Calculated properties

Within DFT-r2SCAN, YSc₂Ir₉ in R3̄m is found to have a calculated electronic band gap of 0.00 eV.